BaSr3Ti4O12 [No. 107], Lu_Ti center by the study of a defect (r2SCAN, along one configuration coordinate) => width of the defect's emission band at half its height, at 300 K 0.65 eV, defect's Huang-Rhys factor 17.3
ZnInGaO4 [R3m], Fe on Ga's site by the study of a defect (r2SCAN, along one configuration coordinate) => width of the defect's emission band at half its height, at 300 K 0.65 eV, defect's Huang-Rhys factor 11.2